Compound; Symmetry; Case; Method; Result
GaLi3; Fm-3m; (110) in-plane biaxial strain of -3.6%; HSE06; min. optical phonon freq. at Γ (imag. as negative) 211.7 cm⁻¹
C16H14INO; P21; -; r2SCAN with spin–orbit coupling; "energy separation of the spin-split valence bands 14 meV; valence-band spin-splitting strength α_v 0.08 eV Å; conduction-band spin splitting 0.00 meV"
Br2LaS2Sb; P21/c; F substitutional on S, reduced coordinates (0.16, 0.07, 0.81), position 4e; r2SCAN+rVV10 with HSE06 band edges; free-to-bound emission linewidth at 300 K (hole capture in charge state 0) 0.45 eV
NbS2Br2; P-1; holes; r2SCAN with spin–orbit coupling; "maximum power factor divided by relaxation time at 300 K 11 ×10¹⁰ W/(m K² s); maximum power factor divided by relaxation time at 600 K 14 ×10¹⁰ W/(m K² s); maximum power factor divided by relaxation time at 900 K 12 ×10¹⁰ W/(m K² s)"
Rb5S5U; C2/m; -; HSE06; calculated minimum direct band gap 2.53 eV
Mo(110)–Pd-terminated PdCoO2(0001) interface; -; -; r2SCAN+rVV10; interfacial spacing d 2.20 angstrom
C3CrHfTa; Imm2; -; SevenNet-0 (machine-learned potential); average volume per atom 11.0 Å3/atom
Ba2Cd3In; Cm; -; r2SCAN; "unscreened intraband plasma energy 2.75 eV; minimum Drude plasma frequency over polarization directions 2.25 eV; first (lowest) plasmon energy 8.35 eV; −Re(ε)/Im(ε) at a wavelength of 633 nm 0.33; solar energy absorption of an opaque layer 42 %; luminous transmittance T_lum for a 10 nm thin film 34 %"
Cu2RbS4V; Ama2; S self-interstitial; r2SCAN with HSE06 band edges; "(0/+) level relative to the valence band maximum 0.04 eV; (0/+) level's depth below the conduction band minimum 2.10 eV; (-/0) level relative to the valence band maximum 2.11 eV; (-/0) level's depth below the conduction band minimum 0.04 eV"
Pt7Cu on AlN(0001); -; -; r2SCAN; interfacial energy σ 1.55 J/m²
Br6CdHgNa2; R3; -; r2SCAN+rVV10; "energy above the ground-state hull 45 meV atom⁻¹; crystal binding energy relative to isolated atoms 2.47 eV per atom; crystal density 4.88 g/cm^3; formation energy per atom including spin-orbit coupling -1.146 eV per atom"
Cl4LiNa2Tl; Cmcm; -; r2SCAN+rVV10; ΔH_f -1.88 eV per atom